Computed values

According to SevenNet-0 (machine-learned potential), LaScPt2Zn (I-4m2) has a conventional cell volume (10 atoms) of 210.1 Å³.
According to SCAN, ReO3-type ScF3 has a conventional cell volume of 65.35 Å³ and a number of formula units Z of 1.
According to r2SCAN+D3(BJ), the tantalum phosphide TaP (I41md, no. 109) has a conventional cell volume of 124.1 Å³ and a number of atoms in the cell of 8.
At the r2SCAN+U level, NaBaFe4O8 (P-31m) shows a conventional cell volume of 194.3 Å³ and a number of formula units Z of 1.
At the DFT-PBE level, HfSi2O6 (C2, no. 5) shows a conventional cell volume (18 atoms) of 275.5 Å³ and a volume per atom of 15.31 Å³.
At the DFT (r2SCAN) level, the platinum sulfide PtS (R3m, no. 160) shows a conventional cell volume (hexagonal axes, 18 atoms) of 305.5 Å³.
At the rigid-ion Morse (force field) level, SnGeSi2O8 (Pm, no. 6) shows a conventional cell volume of 113.5 Å³, a number of atoms in the cell of 12 and a volume per atom of 9.458 Å³.
According to TPSS, LaPdGa (P-6m2) has a conventional cell volume of 67.58 Å³ and a number of formula units Z of 1.
At the SevenNet-l3i5 (machine-learned potential) level, brannerite-type Ti2ThO6 shows a conventional cell volume of 237.1 Å³ and a number of atoms in the cell of 18.
According to hybrid DFT (HSE06), the lanthanum rhodium oxide LaRhO3 (Pnma, no. 62) has a conventional cell volume of 247.2 Å³, a number of formula units Z of 4 and a volume per atom of 12.36 Å³.
According to DFT-PBEsol, YNi2Al intermetallic (P4/mmm, no. 123) has a conventional cell volume of 59.78 Å³ and a number of atoms in the cell of 4.
According to DFT-PBEsol, HfTiNi6 (P-6m2) has a conventional cell volume of 94.76 Å³, a number of formula units Z of 1 and a volume per atom of 11.85 Å³.
According to DFT-PBEsol, Bi2K6SC4O16 (Fd-3, no. 203) has a conventional cell volume (Z = 8) of 3711 Å³.
According to DFT (r2SCAN), the tantalum niobium beryllium boride TaNb3Be4B4 (P-6m2, no. 187) has a conventional cell volume (12 atoms) of 120.1 Å³.
At the DFT (r2SCAN) level, La5Ga2 intermetallic (Ibam, no. 72) shows a conventional cell volume (28 atoms) of 850.6 Å³.
At the r2SCAN+U+rVV10 level, Cr4Si3F24 (R-3, no. 148) shows a conventional cell volume (hexagonal axes, 93 atoms) of 1015 Å³.